Computed values

With DFT-LDA, we obtain for orthorhombic Al1 In1 N4 Sc2 (Cmmm) a Debye temperature derived from elastic moduli of 783.0 K.
Calculations on trigonal Hg1 S3 Se3 Zn5 (P3m1) with DFT (PBEsol) yield a Debye temperature derived from elastic moduli of 266.5 K.
With DFT (PBEsol), we obtain for tetragonal Cu2 Hf1 Mg1 Te4 (I-42m) a Debye temperature derived from elastic moduli of 149.1 K.
With HSEsol, we obtain for BaCu2 (P6/mmm) a Debye temperature derived from elastic moduli of 205.9 K.
With PET-MAD-S 1.6 (machine-learned potential), we obtain for tetragonal Al5 P4 Sb1 (I-4) a Debye temperature derived from elastic moduli of 454.9 K.
Calculations on orthorhombic Ag1 Mo1 Pt1 (Cmmm) with r2SCAN meta-GGA yield a Debye temperature derived from elastic moduli of 305.1 K.
Calculations on Hg3SSe2 (Cc) with Stillinger-Weber (force field) yield a Debye temperature derived from elastic moduli of 176.9 K.
With DFT (PBEsol), we obtain for monoclinic Mg2 O4 V1 (C2/m) a Debye temperature derived from elastic moduli of 512.1 K.
With DFT (PBEsol), we obtain for chalcopyrite ZnSiN2 a Debye temperature derived from elastic moduli of 753.3 K.
Calculations on orthorhombic B2 Mn4 Ta1 Ti1 (Amm2) (SL with (m, n) = (1, 1)) with MACE-MPA-0 (machine-learned potential) yield a Debye temperature derived from elastic moduli of 543.0 K.
With DFT (PBEsol), we obtain for orthorhombic Fe1 N1 Ti3 (Cmcm) a Debye temperature derived from elastic moduli of 609.3 K.
Calculations on AgLi2LaBi2 (P-3m1) with r2SCAN meta-GGA yield a Debye temperature derived from elastic moduli of 158.4 K.